First-principles data

We ran r2SCAN+U+rVV10 on Cs3K3MnBr8 (space group #166) and found that its NN Mn–Br separation is 2.75 Å, its NN K–Br separation is 3.23 Å and its NN Cs–Br separation is 3.53 Å.
We ran PBEsol on Li2MgCdSb2 (space group #115) (remark: doubtful) and found that its ε(0) is 18.
We ran r2SCAN+U on brackebuschite (Pb2MnV2O8(OH)) and found that its d(log moment)/d(log volume) is 0.09 and its bulk modulus of elasticity is 68.7 GPa.
We ran r2SCAN+rVV10 on melt-quenched amorphous HfSrON (24.7 at.% Hf, 17.9 at.% Sr, 37.3 at.% O and 20.1 at.% N) (remark: a learned potential made the glass; this method failed its lab check; its conductivities tend to be low) and found that its κ at room temperature in the Allen-Feldman model is 0.661 W/(m·K) and its thermal diffusivity a (T = 300 K) is 0.313 mm²/s.
We ran r2SCAN on Sr4Sn2N (space group I41/amd) and found that its mass per unit volume is 4.84 g/cc.
We ran r2SCAN+rVV10 on the 121Sb Mössbauer effect in LaSn2Sb2 (space group #63) and found that its mean isomer shift δ with respect to InSb is -0.55 mm/s.
When CuAl2AsSe2 (space group I-4m2) is calculated with r2SCAN, the mean linear thermal expansivity at 1000 K is 8.2 10⁻⁶/K and the mean linear thermal expansivity at 1300 K is 8.2 10⁻⁶/K.
We ran rSCAN on PtCuGaIn (space group F-43m) and found that its average DOS within approximately ±0.2 eV of the Fermi level is 0.231 states/eV per atom and its Fermi-surface average of v_F is 11.46 10⁵ m/s.
We ran r2SCAN on BiRhSe (space group #198) and found that its pressure dependence ∂ν_i/∂P of the highest-frequency vibration is 3.8 cm-1/GPa, its γ_i of the highest-frequency mode is 1.92, its minimum mode Grüneisen parameter for frequencies at or above 50 cm-1 is 0.7 and its incompressibility is 112 GPa.
When Ga2AsSb(110) covered by TiNi3 is calculated with r2SCAN, the interface energy is 1.23 J/m^2.
When zincblende indium bismuthide is calculated with r2SCAN+D3(BJ) (remark: doubtful), the ΔE relative to P4/nmm is -29.74 meV per atom.
When Mg2AsSbO6 (space group #148) is calculated with r2SCAN, the volume is 12 Å³/atom.